Task: estimate the HSE result for Cs2LaF6 [P-62m].
Answer: calculated gap of one spin 9.20 eV

Q: What does HSE give for Mn3CrS6 [R-3]?
A: The calculated gap of one spin is 2.60 eV.